DFT results

Task: estimate the r2SCAN+rVV10 result for Na3LiHf2Te6 (C2/m).
Answer: energy above hull 2 meV/atom, cohesive energy 3.87 eV/atom, density 5.86 g/cm³ and formation energy with spin-orbit coupling -1.080 eV/atom

Q: What does r²SCAN give for Hg6Si2O7 (C2/m)?
A: The energy above hull is 0.0 meV/atom, the cohesive energy is 3.54 eV/atom, the density is 8.90 g/cm³ and the formation energy with spin-orbit coupling is -1.408 eV/atom.
Experimentally, Hg6Si2O7 (C2/m) has a density of 9.13 g/cm³ (edgarbaileyite, X-ray density).

Task: estimate the r2SCAN+rVV10 result for Sr2PdZn (R3m).
Answer: energy above hull 0.0 meV/atom, cohesive energy 2.95 eV/atom and density 4.40 g/cm³

Task: estimate the r2SCAN+rVV10 result for In3AsTe3 (Cm).
Answer: energy above hull 9 meV/atom, cohesive energy 3.04 eV/atom, density 5.68 g/cm³ and formation energy with spin-orbit coupling -0.392 eV/atom

Task: estimate the r2SCAN+U result for Ti2VO6 (P42/mnm).
Answer: energy above hull 21 meV/atom and density 4.37 g/cm³

Task: estimate the r²SCAN result for Ra2Mg(BO3)2 (R-3m).
Answer: energy above hull 0.0 meV/atom, cohesive energy 6.03 eV/atom, density 6.78 g/cm³ and formation energy with spin-orbit coupling -2.928 eV/atom

Q: What does r2SCAN+rVV10 give for Fr3Cu3Sb2 (R-3m)?
A: The energy above hull is 112 meV/atom, the density is 6.48 g/cm³ and the formation energy with spin-orbit coupling is -0.231 eV/atom.

Task: estimate the r2SCAN+rVV10 result for C14H16N2S (P-1).
Answer: energy above hull 170 meV/atom, cohesive energy 4.82 eV/atom and density 1.34 g/cm³

Q: What does r²SCAN give for wurtzite copper hydride?
A: The energy above hull is 116 meV/atom, the cohesive energy is 3.00 eV/atom and the density is 6.81 g/cm³.
In experiments on it, the density is 6.38 g/cm³ (wurtzite (B4)).

Q: What does r2SCAN+rVV10 give for C16H28Cl2N4PdS2 (P-1)?
A: The energy above hull is 186 meV/atom, the cohesive energy is 4.32 eV/atom and the density is 1.65 g/cm³.

Task: estimate the r2SCAN+U+rVV10 result for PbMgCrCl6 (Cc).
Answer: energy above hull 34 meV/atom, density 3.67 g/cm³ and formation energy with spin-orbit coupling -1.561 eV/atom

Q: What does r2SCAN+rVV10 give for C12H7FeNO3S3 (P21)?
A: The energy above hull is 288 meV/atom, the cohesive energy is 5.22 eV/atom and the density is 1.79 g/cm³.

Q: What does r²SCAN give for KTlSc2S4 (P-6m2)?
A: The energy above hull is 2 meV/atom, the cohesive energy is 4.66 eV/atom, the density is 4.15 g/cm³ and the formation energy with spin-orbit coupling is -1.793 eV/atom.

Task: estimate the r²SCAN result for silver hexafluoroarsenate (R-3).
Answer: energy above hull 0.0 meV/atom, cohesive energy 3.46 eV/atom and density 4.40 g/cm³

Task: estimate the r²SCAN result for Li2AgGeF8 (Cmmm).
Answer: energy above hull 44 meV/atom, cohesive energy 3.93 eV/atom and density 4.20 g/cm³

Q: What does r2SCAN+rVV10 give for Li3La2PuSe6 (C2/m)?
A: The energy above hull is 33 meV/atom, the cohesive energy is 4.65 eV/atom, the density is 5.61 g/cm³ and the formation energy with spin-orbit coupling is -1.877 eV/atom.